Calculated properties

Within PET-MAD-S 1.6+D3(BJ) (machine-learned potential), BeZnTeSe (space group #26) is found to have a unit cell volume (Z = 2) of 177.6 Å³.
WRu$_{5}$Al$_{4}$ (space group #123) was studied in MACE-MPA-0 (machine-learned potential), where its unit-cell volume (Z = 1) equals 138.9 Å³.
Cs$_{3}$LuI$_{6}$ (space group #5) was studied in r2SCAN+rVV10, where its cell volume equals 1136 Å³, its number of formula units Z equals 2 and its volume per atom equals 56.78 Å³.
Within r2SCAN, MgZrN$_{2}$ (space group #156) is found to have a cell volume (4 atoms) of 50.81 Å³.
Cd4Te3Se (space group P-43m) was studied in bond-order (force field), where its unit cell volume equals 258.5 Å³, its number of formula units Z equals 1 and its volume per atom equals 32.31 Å³.
Be$_{2}$Mg$_{2}$Se$_{3}$Te (space group #160) was studied in HSE06, where its unit cell volume (hexagonal axes) equals 551.0 Å³ and its number of formula units Z equals 3.
Within r2SCAN, RbNa$_{2}$Au$_{3}$BiSb (space group #160) is found to have a unit cell volume (hexagonal axes) of 665.8 Å³, a number of formula units Z of 3 and a volume per atom of 27.74 Å³.
Within PBE+U, CsMgVF$_{6}$ (space group #74) is found to have a unit-cell volume (Z = 4) of 585.7 Å³.
SrMgBe$_{4}$N$_{4}$ (space group #103) was studied in HSE06, where its volume of the unit cell (20 atoms) equals 239.8 Å³.
Within HSEsol, BiTh$_{3}$Se$_{4}$Cl (space group #38) is found to have a unit cell volume of 455.2 Å³ and a number of atoms in the cell of 18.
Hf3SiC (space group Cmcm) was studied in PBEsol, where its unit cell volume equals 322.2 Å³, its number of atoms in the cell equals 20 and its volume per atom equals 16.11 Å³.
Al2SeS2 (space group I41md) was studied in r2SCAN+rVV10, where its volume of the unit cell equals 480.8 Å³ and its number of formula units Z equals 4.
Cm(SO$_{4}$)Cl (space group #14) was studied in r2SCAN, where its conventional cell volume equals 414.7 Å³, its number of atoms in the cell equals 28 and its volume per atom equals 14.81 Å³.
Pt2ZrS4Te2 (space group P3m1) was studied in r2SCAN+rVV10, where its unit cell volume (Z = 1) equals 198.5 Å³ and its volume per atom equals 22.06 Å³.
Cr$_{4}$PtGa$_{17}$ (space group #216) was studied in r2SCAN, where its unit cell volume (Z = 4) equals 1449 Å³.
magnesium germanium nitride (space group #187) was studied in PBEsol, where its unit cell volume equals 44.06 Å³ and its number of formula units Z equals 1.
Y$_{4}$PtAsS$_{2}$ (space group #10) was studied in r2SCAN, where its unit-cell volume equals 184.2 Å³, its number of atoms in the cell equals 8 and its volume per atom equals 23.02 Å³.
galaxite (manganese aluminum oxide) was studied in PBEsol (remark: not the ground state), where its conventional cell volume equals 550.1 Å³ and its number of atoms in the cell equals 56.
Within r2SCAN, BaCuFeS$_{3}$ (space group #20) is found to have a unit cell volume of 532.3 Å³ and a number of atoms in the cell of 24.
SrGeSeS (space group #14) was studied in r2SCAN+rVV10, where its unit cell volume (Z = 4) equals 408.3 Å³.
CsNaV$_{2}$Si$_{4}$O$_{12}$ (space group #12) was studied in r2SCAN+U, where its unit cell volume equals 514.4 Å³ and its number of atoms in the cell equals 40.
Within PBE, monoclinic ZrO2 (space group P21/c) is found to have a unit cell volume of 143.1 Å³ and a number of atoms in the cell of 12.
chalcopyrite MgSnP$_{2}$ was studied in SevenNet-0+D3(BJ) (machine-learned potential), where its conventional cell volume equals 394.3 Å³ and its number of atoms in the cell equals 16.
ZnGa$_{4}$As$_{4}$S (space group #160) was studied in PET-OMat-S (machine-learned potential), where its volume of the conventional unit cell (hexagonal axes, Z = 3) equals 695.9 Å³ and its volume per atom equals 23.20 Å³.
LaPb$_{2}$TaO$_{6}$ (space group #148) was studied in SevenNet-l3i5+D3(BJ) (machine-learned potential), where its unit cell volume (hexagonal axes, Z = 3) equals 465.9 Å³ and its volume per atom equals 15.53 Å³.
GdCuZn2 (space group Cmcm) was studied in r2SCAN, where its unit cell volume equals 279.7 Å³ and its number of atoms in the cell equals 16.
Sr$_{7}$Cu$_{16}$NbO$_{24}$ (space group #1) was studied in r2SCAN+U, where its unit cell volume equals 635.5 Å³ and its number of formula units Z equals 1.
Within r2SCAN+D3(BJ), CaCdH$_{2}$O$_{2}$F$_{2}$ (space group #6) is found to have a unit cell volume (Z = 1) of 93.39 Å³ and a volume per atom of 11.67 Å³.
Ag$_{2}$CdSnTe$_{4}$ (space group #121) was studied in LDA, where its unit-cell volume (Z = 2) equals 516.2 Å³.
Within r2SCAN, CsNi(CN)$_{2}$Cl (space group #139) is found to have a cell volume (28 atoms) of 557.5 Å³.
Ba$_{4}$Sn$_{2}$SO$_{7}$ (space group #12) was studied in r2SCAN+rVV10, where its cell volume V equals 504.8 Å³ and its number of formula units Z equals 2.
Within PBEsol, CaMg$_{2}$Bi$_{2}$ (space group #164) is found to have a cell volume V of 147.4 Å³ and a number of atoms in the cell of 5.